When alpha-Mg3Bi2 (space group P-3m1) is calculated with GGA-PBEsol, the lowest optical-branch frequency at the BZ center (negative for an imaginary mode) is 52.27 cm⁻¹, the coefficient of linear expansion at 300 K averaged over the three principal axes is 18.62 ppm/°C, the CTE perpendicular to c at 300 K is 18.26 ppm/°C, the linear thermal expansion coefficient parallel to the c axis at 300 K is 19.34 ppm/°C, the macroscopic Grüneisen parameter at 300 K is 1.556 and the constant-pressure heat capacity at 300 K is 122.75 J/(mol K).